Computed values

formula & symmetry & method & result \\
\hline
tetragonal YPt7Sb2P2 & I4/mmm & r2SCAN & absorptive part of the interband relative permittivity at 0.5 eV 60; absorptive part of the interband relative permittivity at 0.75 eV 39; absorptive part of the interband relative permittivity at 1 eV 39; absorptive part of the interband relative permittivity at 1.25 eV 38; absorptive part of the interband relative permittivity at 1.5 eV 29; absorptive part of the interband relative permittivity at 2 eV 26 \\
orthorhombic Li2TlPuCl8 & Cmmm & r2SCAN+rVV10 & E above hull 67 meV/atom; atomisation energy per atom 3.45 eV per atom; density 4.16 g/cc; spin-orbit-corrected formation energy per atom -1.785 eV per atom \\